Simulation summary

According to LDA, cubic Sr3Ni4Zn4 (space group I-43m, no. 217) has a spin-fluctuation repulsion parameter μₛ of 0.21.